DFT results

According to r2SCAN+rVV10 with HSE06 band edges, Pm-3m HoHg(110) on P-3m1 Ba3MgNb2O9(11-20) (remark: this method failed a lab check: a barrier's change between two metals on one substrate; 4f levels left out) has a Schottky barrier Φ<sub>n</sub> of 0.108 eV and a Schottky barrier Φ<sub>p</sub> of 4.15 eV.
At the r2SCAN with HSE06 band edges level, YZn12 on AlGaN2(10-10) (remark: this method failed its lab check) shows a Schottky barrier Φ<sub>n</sub> of 1.98 eV and a Schottky barrier Φ<sub>p</sub> of 2.20 eV.
According to r2SCAN+rVV10 with HSE06 band edges, Im-3m Na(100) on Fd-3m Ge(110), fit 4 (remark: this method failed a lab check: a barrier's change between two metals on one substrate) has a Schottky barrier Φ<sub>n</sub> of 0.779 eV and a Schottky barrier Φ<sub>p</sub> of -0.108 eV.
According to r2SCAN+rVV10 with HSE06 band edges, trigonal Nd<sub>2</sub>O<sub>2</sub>Se (0001) with a hexagonal YSi<sub>2</sub> (11-20) overlayer (remark: this method failed a lab check: a barrier's change between two metals on one substrate; 4f levels left out) has a Schottky barrier Φ<sub>n</sub> of 0.66 eV and a Schottky barrier Φ<sub>p</sub> of 2.32 eV.
According to r2SCAN+rVV10 with HSE06 band edges, tetragonal PtS (101) with a cubic TiW (100) [bcc (100)] overlayer (remark: this method failed a lab check: a barrier's change between two metals on one substrate) has a Schottky barrier Φ<sub>n</sub> of 0.97 eV and a Schottky barrier Φ<sub>p</sub> of 0.59 eV.
At the r2SCAN with HSE06 band edges level, a ScSi/GaSb (100) Schottky junction (remark: this method failed a lab check: a barrier's change between two contacts on one III–V crystal; this method failed a lab check: a barrier's change between two nitrides or other such compounds on Si or Ge) shows a Schottky barrier Φ<sub>n</sub> of 0.17 eV and a Schottky barrier Φ<sub>p</sub> of 0.36 eV.
According to r2SCAN+rVV10 with HSE06 band edges, Cmcm Fe3Al2Si4(010) on F-43m InAs(110) (remark: this method failed a lab check: a barrier's change between two metals on one substrate) has a Schottky barrier Φ<sub>n</sub> of -0.483 eV and a Schottky barrier Φ<sub>p</sub> of 0.773 eV.
According to r2SCAN+rVV10 with HSE06 band edges, monoclinic SrBiO<sub>3</sub> (010) with an orthorhombic CrB (010) overlayer (remark: this method failed a lab check: a barrier's change between two metals on one substrate) has a Schottky barrier Φ<sub>n</sub> of 0.27 eV and a Schottky barrier Φ<sub>p</sub> of 0.82 eV.
According to r2SCAN+rVV10 with HSE06 band edges, cubic CdTe (100) with a hexagonal AuSn (10-11) overlayer (remark: this method failed a lab check: a barrier's change between two metals on one substrate) has a Schottky barrier Φ<sub>n</sub> of 0.484 eV and a Schottky barrier Φ<sub>p</sub> of 0.807 eV.
At the r2SCAN+rVV10 with HSE06 band edges level, the Ca (111)/SiO<sub>2</sub> (001) (α-cristobalite structure) interface shows a Schottky barrier Φ<sub>n</sub> of 1.71 eV.
According to r2SCAN with hybrid band edges, a film of amorphous Ta<sub>0.6</sub>P<sub>0.4</sub>O<sub>2.5</sub> on GaN (remark: a learned potential made the glass; this method failed a lab check: barrier for electrons) has an electron injection barrier of 1.876 eV.
According to r2SCAN+rVV10 with HSE06 band edges, orthorhombic Bi<sub>2</sub>Al<sub>4</sub>O<sub>9</sub> (001) with a W (110) [Im-3m] overlayer, fit 2 (remark: this method failed a lab check: a barrier's change between two metals on one substrate) has a Schottky barrier Φ<sub>n</sub> of 1.29 eV and a Schottky barrier Φ<sub>p</sub> of 2.57 eV.
At the r2SCAN with HSE06 band edges level, an Er/InP (110) Schottky junction (remark: this method failed a lab check: a barrier's change between two contacts on one III–V crystal; this method failed a lab check: a barrier's change between two nitrides or other such compounds on Si or Ge; 4f levels left out) shows a Schottky barrier Φ<sub>n</sub> of 0.09 eV and a Schottky barrier Φ<sub>p</sub> of 1.25 eV.
According to r2SCAN with HSE06 band edges, a TiGe<sub>2</sub>/Si (100) Schottky junction has a Schottky barrier Φ<sub>n</sub> of 0.281 eV and a Schottky barrier Φ<sub>p</sub> of 0.838 eV.
At the r2SCAN+rVV10 with HSE06 band edges level, the Mo (110)/SrO-terminated SrTiO<sub>3</sub> (001) (cubic perovskite structure) interface shows a Schottky barrier Φ<sub>n</sub> of 0.129 eV.
Experiment gives Pt on SiO2 (amorphous) a Schottky barrier for electrons of 4.3 eV (film, internal photoemission). According to r2SCAN+rVV10 with HSE06 band edges, Fm-3m Pt(111) on P3221 SiO2(01-11) (remark: this method failed a lab check: a barrier's change between two metals on one substrate) has a Schottky barrier Φ<sub>n</sub> of 4.39 eV and a Schottky barrier Φ<sub>p</sub> of 3.47 eV.